Crystal & Space group & Case & Method & Result \\
\hline
BeCuO2 & No. 131 & temperature: 300, grain: 20 & Boltzmann equation in r2SCAN+U & mean width of the phonons, as a share of their frequency, at 300 K by the Boltzmann equation in r2SCAN+U 0.46 %; share of the lattice thermal conductivity that is tunnelling between modes at 300 K by the Boltzmann equation in r2SCAN+U 0.45 % \\
PbLaBiO6 & P312 & - & r²SCAN & bulk modulus 118 GPa \\